When tetragonal Ca₂SeF₂ [I4/mmm] is calculated with DFT-r2SCAN, the unit cell volume (10 atoms) is 174.7 Å³. When tetragonal InAl₂NAs₂ [I4̄m2] is calculated with rSCAN, the volume of the unit cell (12 atoms) is 228.6 Å³.